First-principles data

Calculations on Er2Cu(SO4)2(TeO3)2 (P-1) with r2SCAN meta-GGA yield a stiffness matrix element C24 of -0.8 GPa, a stiffness matrix element C25 of -5.8 GPa, a stiffness matrix element C26 of -2.9 GPa, a stiffness matrix element C34 of -0.7 GPa, a stiffness matrix element C35 of -3.0 GPa and a stiffness matrix element C36 of 12.1 GPa.

With r2SCAN+U, we obtain for Li8Mn2Pa2O11 (P1) a stiffness matrix element C11 of 124 GPa, a stiffness matrix element C12 of 47.6 GPa, a stiffness matrix element C13 of 30.6 GPa, a stiffness matrix element C22 of 170 GPa, a stiffness matrix element C23 of 60.4 GPa and a stiffness matrix element C33 of 114 GPa.

Calculations on Y3FeZn (C2/m) with r2SCAN meta-GGA yield a stiffness matrix element C11 of 84.2 GPa, a stiffness matrix element C12 of 37.1 GPa, a stiffness matrix element C13 of 32.5 GPa, a stiffness matrix element C22 of 74.7 GPa, a stiffness matrix element C23 of 40.2 GPa and a stiffness matrix element C33 of 86.3 GPa.

Calculations on Cs3As2Cl9 (P-3m1) with r2SCAN+rVV10 yield a stiffness matrix element C11 of 30.2 GPa, a stiffness matrix element C12 of 9.8 GPa, a stiffness matrix element C13 of 9.5 GPa, a stiffness matrix element C33 of 38.6 GPa, a stiffness matrix element C44 of 9.9 GPa and a stiffness matrix element C14 of 1.3 GPa.